{"formula": "Na3FeSe3", "sg": "P21/c", "xc": "DFT (r2SCAN)", "cell volume (Z = 4) [Å³]": 690.8}
{"formula": "wurtzite cadmium oxide", "xc": "hybrid DFT (HSE06)", "cell volume (4 atoms) [Å³]": 65.24}
{"formula": "intermetallic Ag2Ga3Sn3", "sg": "C222, #21", "xc": "HSEsol", "remark": "doubtful: it relaxed to a cell whose proportions differ from the given one's by over 8%", "cell volume (16 atoms) [Å³]": 332.7, "volume per atom [Å³]": 20.80}
{"formula": "Br3 Cl1 I2 Rb2 Zr1", "sg": "Fmm2, #42", "xc": "mBEEF", "cell volume [Å³]": 1402, "number of atoms in the cell": 36}
{"formula": "C14H8N2", "sg": "P21", "xc": "PET-MAD-S 1.6+D3(BJ) (machine-learned potential)", "cell volume (Z = 2) [Å³]": 498.8, "volume per atom [Å³]": 10.39}
{"formula": "intermetallic Ti4NbCo", "sg": "P4/mmm, #123", "xc": "HSEsol", "cell volume (6 atoms) [Å³]": 94.19}
{"formula": "nickel gold sulfide Ni3AuS4", "sg": "R-3m, #166", "xc": "DFT (r2SCAN)", "cell volume (hexagonal axes, 24 atoms) [Å³]": 381.1}
{"formula": "As1 B3 Ga5 N7", "sg": "P3m1, #156", "xc": "rVV10", "cell volume [Å³]": 177.5, "number of formula units Z": 1}
{"formula": "Ge1 In1 P1", "sg": "Pmn21, #31", "xc": "r2SCAN+rVV10", "cell volume [Å³]": 294.1, "number of atoms in the cell": 12}
{"formula": "barium lutetium oxide Ba2LuO4", "sg": "I4/mmm, #139", "xc": "DFT (r2SCAN)", "cell volume [Å³]": 245.1, "number of atoms in the cell": 14}
{"formula": "magnesium palladium oxide MgPd4O8", "sg": "R-3m, #166", "xc": "hybrid DFT (HSE06)", "cell volume (hexagonal axes) [Å³]": 483.9, "number of atoms in the cell": 39, "volume per atom [Å³]": 12.41}
{"formula": "barium hexafluoropalladate", "sg": "R-3m, #166", "xc": "DFT (r2SCAN)", "cell volume (hexagonal axes) [Å³]": 347.5, "number of formula units Z": 3}
{"formula": "bismuth vanadium oxide Bi3V16O32", "sg": "P1, #1", "xc": "r2SCAN+U", "cell volume [Å³]": 582.9, "number of atoms in the cell": 51}
{"formula": "intermetallic ScTiCu", "sg": "P4/nmm, #129", "xc": "DFT (LDA)", "cell volume (6 atoms) [Å³]": 96.33, "volume per atom [Å³]": 16.06}
{"formula": "Pt3TeSe5", "sg": "P3m1", "xc": "DFT (LDA)", "cell volume [Å³]": 184.2, "number of formula units Z": 1}
{"formula": "calcium manganese oxide Ca5Mn5O13", "sg": "P4/m, #83", "xc": "DFT (r2SCAN)", "remark": "not the ground state", "cell volume (23 atoms) [Å³]": 260.6}
{"formula": "Ge6Sn3SiC6", "sg": "Pm", "xc": "DFT (r2SCAN)", "cell volume [Å³]": 250.0, "number of formula units Z": 1}
{"formula": "Bi1 Ga1 Ge3 Te6", "sg": "R3m, #160", "xc": "rVV10", "cell volume (hexagonal axes) [Å³]": 1010, "number of formula units Z": 3}
{"formula": "C2 Hf1 Si1", "sg": "P3m1, #156", "xc": "SevenNet-l3i5 (machine-learned potential)", "cell volume [Å³]": 212.6, "number of atoms in the cell": 16}
{"formula": "hafnium tin oxide Hf3SnO8", "sg": "P-43m, #215", "xc": "DFT (PBE)", "cell volume (12 atoms) [Å³]": 134.7}
{"formula": "Hg6 Se1 Te5", "sg": "P2/m, #10", "xc": "DFT (r2SCAN)", "cell volume [Å³]": 351.7, "number of atoms in the cell": 12}
{"formula": "CuGe2O5", "sg": "C2/m", "xc": "DFT (r2SCAN)", "cell volume (160 atoms) [Å³]": 1549}
{"formula": "manganese silver indium telluride MnAgIn2Te4", "sg": "I-42m, #121", "xc": "GAM", "cell volume (16 atoms) [Å³]": 615.8}
{"formula": "PtAlF6", "sg": "C2/m", "xc": "vdW-DF-cx", "cell volume (16 atoms) [Å³]": 198.9, "volume per atom [Å³]": 12.43}